First-principles data

Crystal  Symmetry  System  Functional  Result
ScHfIrPd  F-43m  -  DFT (r2SCAN)  wavelength of the dip in R(λ) 470 nm; reflectivity at the dip 28 %
K2NiF4-type barium orthostannate  -  Ba monovacancy  r²SCAN with HSE06 band edges  number of unpaired electrons in the +2 charge state 0.00; number of unpaired electrons in the -1 charge state 1; number of unpaired electrons in the -2 charge state 0.00